- potassium nickel oxide (K2NiO2) (Ibam, orthorhombic): DFT (r2SCAN) magnetic moment 0.00 μB/atom